First-principles data

r²SCAN predicts that Ca$_{2}$YZrAs$_{4}$ in P2/m has an ε$_{2}$ at 0.5 eV excluding the intraband (Drude) term of 13, an ε$_{2}$ at 0.75 eV excluding the intraband (Drude) term of 18, an ε$_{2}$ at 1 eV excluding the intraband (Drude) term of 10, an ε$_{2}$ at 1.25 eV excluding the intraband (Drude) term of 13, an ε$_{2}$ at 1.5 eV excluding the intraband (Drude) term of 12 and an ε$_{2}$ at 2 eV excluding the intraband (Drude) term of 10.
r²SCAN predicts that ScZrAl$_{2}$ in P4/mmm has an ε$_{2}$ at 3 eV excluding the intraband (Drude) term of 14 and an ε$_{2}$ at 5 eV excluding the intraband (Drude) term of 9.7.
r²SCAN predicts that ScMg$_{2}$ in Cmcm has an ε$_{2}$ at 0.5 eV excluding the intraband (Drude) term of 68, an ε$_{2}$ at 0.75 eV excluding the intraband (Drude) term of 52, an ε$_{2}$ at 1 eV excluding the intraband (Drude) term of 44, an ε$_{2}$ at 1.25 eV excluding the intraband (Drude) term of 25, an ε$_{2}$ at 1.5 eV excluding the intraband (Drude) term of 19 and an ε$_{2}$ at 2 eV excluding the intraband (Drude) term of 16.
r²SCAN gives Y$_{2}$InSn in P4/mmm an ε$_{2}$ at 3 eV excluding the intraband (Drude) term of 14 and an ε$_{2}$ at 5 eV excluding the intraband (Drude) term of 8.0.
r²SCAN gives TiFeAs in P4/nmm an ε$_{2}$ at 0.5 eV excluding the intraband (Drude) term of 47, an ε$_{2}$ at 0.75 eV excluding the intraband (Drude) term of 56, an ε$_{2}$ at 1 eV excluding the intraband (Drude) term of 50, an ε$_{2}$ at 1.25 eV excluding the intraband (Drude) term of 42, an ε$_{2}$ at 1.5 eV excluding the intraband (Drude) term of 36 and an ε$_{2}$ at 2 eV excluding the intraband (Drude) term of 23.
r²SCAN predicts that Sc$_{2}$GeTe in R3m has an ε$_{2}$ at 3 eV excluding the intraband (Drude) term of 12 and an ε$_{2}$ at 5 eV excluding the intraband (Drude) term of 8.3.
r²SCAN gives La$_{4}$O$_{2}$Se$_{3}$ in C2/m an ε$_{2}$ at 0.5 eV excluding the intraband (Drude) term of 13, an ε$_{2}$ at 0.75 eV excluding the intraband (Drude) term of 15, an ε$_{2}$ at 1 eV excluding the intraband (Drude) term of 9.8, an ε$_{2}$ at 1.25 eV excluding the intraband (Drude) term of 7.6, an ε$_{2}$ at 1.5 eV excluding the intraband (Drude) term of 3.6 and an ε$_{2}$ at 2 eV excluding the intraband (Drude) term of 1.8.
r²SCAN gives Sc3Pd5In in P63/mcm an ε$_{2}$ at 3 eV excluding the intraband (Drude) term of 12 and an ε$_{2}$ at 5 eV excluding the intraband (Drude) term of 9.3.